compound & space group & case & functional & remark & result \\
\hline
AcCu$_{2}$GaS$_{4}$ & I222 & - & r²SCAN & - & density of states effective mass for electrons 0.62 mₑ; effective DOS N$_{c}$ (T = 300 K) 1.2e+19 per cm³; E$_{CB2}$ − E$_{CB1}$ 1.05 eV; valence-band hole effective mass 0.55 mₑ; hole density-of-states effective mass 0.55 mₑ; effective density of states in the valence band at 300 K 1e+19 per cm³ \\
ordered SrBr$_{1.5}$Cl$_{0.5}$ & P-4m2 & - & PBEsol & - & speed of sound (longitudinal, polycrystalline) 3.453 km/s; transverse wave speed c$_{T}$ in a polycrystalline solid 1.646 km/s; elastic Debye temperature θ$_{D}$ 174.8 K \\
Li$_{3}$Ni$_{3}$FeO$_{8}$ & P-1 & - & r2SCAN+U & - & average QTAIM charge of Li 0.91 e; average QTAIM charge of Ni 1.46 e; average QTAIM charge of Fe 1.90 e; average QTAIM charge of O -1.13 e \\
Ni$_{2}$Al$_{3}$ & I4/mmm & - & HSE06 & - & lowest zone-center optical phonon frequency (negative if imaginary) 143.8 1/cm \\
Ti$_{5}$AlSb$_{3}$ & P6$_{3}$/mcm & - & r²SCAN & - & aluminum electric field gradient (V$_{zz}$) 0.12 ×10²¹ V/m²; Al quadrupolar asymmetry parameter η$_{Q}$ 0.00; magnitude of e²qQ/h at the Al site 0.409 MHz; frequency of the uppermost Al NQR line 0.123 MHz; antimony electric field gradient (V$_{zz}$) -8.11 ×10²¹ V/m²; Sb quadrupolar asymmetry parameter η$_{Q}$ 0.31 \\
Y$_{3}$NiAg$_{2}$In$_{3}$ & P-62m & - & r²SCAN & - & nearest-neighbour Ni–In distance 2.71 Å; nearest-neighbour Ag–In distance 2.95 Å; nearest-neighbour Y–Ag distance 3.05 Å \\
Y$_{4}$SnAsTe$_{2}$ & P2/m & - & r2SCAN+rVV10 & - & Y 4d projected DOS at the Fermi level (states/eV per Y atom) 0.42; Sn 5s projected DOS at the Fermi level (states/eV per Sn atom) 0.002; Sn 5p projected DOS at the Fermi level (states/eV per Sn atom) 0.11; As 4s projected DOS at the Fermi level (states/eV per As atom) 0.002; As 4p projected DOS at the Fermi level (states/eV per As atom) 0.049; Te 5s projected DOS at the Fermi level (states/eV per Te atom) 0.002 \\
LaCuTeS & P21/c & - & r²SCAN & - & ΔE$_{f}$ -1.50 eV atom⁻¹ \\
I4/m Ti5Se4(110) on P2/c ScTaO4(010) & - & - & r2SCAN+rVV10 with HSE06 band edges & this method failed a lab check: a barrier's change between two metals on one substrate & electron barrier height 1.22 eV; hole barrier height 4.58 eV \\
NaAs$_{2}$S$_{3}$ & Cm & - & r2SCAN+rVV10 & - & hole density-of-states effective mass 2.7 mₑ; effective density of states in the valence band at 300 K 1.1e+20 per cm³; valence-band separation E$_{v1}$ − E$_{v2}$ 0.61 eV \\
CaPb$_{3}$Te$_{4}$ & R-3m & - & r2SCAN+rVV10 & - & ΔE$_{f}$ -0.83 eV atom⁻¹ \\
CdGeN2 & I-42d & light: 520, lifetime: 1, gap: G0W0, bands: semilocal & a photovoltaic cell's simulation (drift-diffusion, with G0W0's gap and AMSET on r2SCAN's bands) & - & η$_{PV}$ (520 nm laser illumination) 54.4 %; PV cell open circuit voltage under laser light (λ = 520 nm) 1.65 V; J$_{sc}$/P$_{in}$ (520 nm laser) 395 mA/W; FF (laser, λ = 520 nm) 83 % \\